Calculated properties

When Bi1 Ir1 S1 in P213, cubic is calculated with DFT-r2SCAN, the highest mode slope is 3.1 cm-1/GPa, the highest mode Gruneisen parameter is 1.31, the least Gruneisen parameter of modes from 50 cm-1 is 0.8 and the bulk modulus is 137 GPa.

We ran DFT-r2SCAN on L12 Pt3Zn in Pm-3m, cubic and found that its highest mode slope is 2.2 cm-1/GPa, its highest mode Gruneisen parameter is 2.63, its least Gruneisen parameter of modes from 50 cm-1 is 2.63 and its bulk modulus is 236 GPa.

We ran DFT-r2SCAN on D019 Fe3Ga (remark: In frozen waves, with the same functional and other k-points, the mode nearest to the one at 93 cm⁻¹ lies at 79, so that frequency is doubtful) and found that its highest mode slope is 3.7 cm-1/GPa, its highest mode Gruneisen parameter is 1.83 and its bulk modulus is 152 GPa.

When TiMn2 in P63/mmc is calculated with DFT-r2SCAN, the highest mode slope is 4.9 cm-1/GPa, the highest mode Gruneisen parameter is 1.13, the least Gruneisen parameter of modes from 50 cm-1 is 0.7 and the bulk modulus is 86 GPa.